First-principles data

* Ag2ZnSiSe4 in Pc: DFT-PBEsol (remark: doubtful) mean electronic relative permittivity 8.432, long-wavelength refractive index (mean over directions) 2.904
* BaYF5 in C2/c: DFT-r2SCAN volume 21.3 Å³/atom
* Na$_3$UV$_2$S$_6$ in No. 12: DFT-r2SCAN magnetic moment 0.58 μB/atom
* Rh$_3$Sb$_2$As$_2$ in No. 14: DFT-r2SCAN interband ε2 (3 eV) 17, interband ε2 (5 eV) 9.6
* Sr$_3$SnSe$_4$ in No. 25: r²SCAN and r²SCAN+rVV10 (remark: signs depend on the cell's orientation) Pockels coefficient (r51) 80.6 pm/V, Pockels coefficient (r13) 20.4 pm/V, Pockels coefficient (r33) 20.0 pm/V, Pockels coefficient (r42) 1.35 pm/V, Pockels coefficient (r23) 0.81 pm/V
* Nb2O2IBr3 in P1, +2% uniaxial strain along [010]: HSE06+D3(BJ) theoretical smallest direct gap 1.920 eV, energy relative to the unstrained cell 2.978 meV/atom, uniaxial stress, positive in tension 2.075 GPa
* V$_2$MnB$_2$ in No. 71: DFT-r2SCAN states at the Fermi level per eV per atom of its element (V 3d) 0.70, states at the Fermi level per eV per atom of its element (Mn 3d) 0.91, states at the Fermi level per eV per atom of its element (B 2p) 0.082
* Pt2Si3 in P63/mmc: OFR2 reflectance at 589 nm 47.23 %, refractive index at 589 nm 2.930, extinction coefficient at 589 nm 2.601, refractive index at 193 nm 2.096, extinction coefficient at 193 nm 2.007
* CsSrMoF$_6$ in No. 74: r²SCAN+U distance to the next valence band of its spin 0.00 eV, distance to the valence top of the other spin 2.57 eV
* NaTlP$_2$O$_7$ in No. 2: r²SCAN shifted to the HSE06 gap refractive index at long wavelengths 1.73, electronic permittivity 3.00, refractive index at 589 nm 1.76, birefringence at long wavelengths 0.055, birefringence at 589 nm 0.064, Abbe number 33
* La$_3$O$_3$Se in No. 148: DFT-r2SCAN bulk modulus 84 GPa
* Ti$_{10}$CuSn$_7$ in No. 162: DFT-r2SCAN largest spin moment within a sphere 0.44 μB
* In$_7$Te$_{10}$ in No. 155: r²SCAN+rVV10 magnetic moment 0.00 μB/atom
* 1T-PdSe$_2$ in No. 164, started as C2/m: r²SCAN-L theoretical band gap 0.00 eV [experimental value: PdSe2 (orthorhombic, Pbca): band gap 0.4 eV (polycrystal, thermal gap, p-type)]
* Ce$_2$SiO$_4$Te in No. 57: r²SCAN+U hole mass (along b) 0.95 m_e, hole mass (along c) 14 m_e, hole mass (along a) 47 m_e
* amorphous (HfO$_2$)$_{0.83}$(TiO$_2$)$_{0.09}$(ZrO$_2$)$_{0.08}$: r²SCAN+rVV10 (remark: a learned potential made the glass) Cahill-Pohl minimum thermal conductivity at 300 K 0.94 W/(m K), Cahill-Pohl minimum thermal conductivity at high temperature 1.0 W/(m K), longitudinal speed of sound 4.93 km/s, transverse speed of sound 2.55 km/s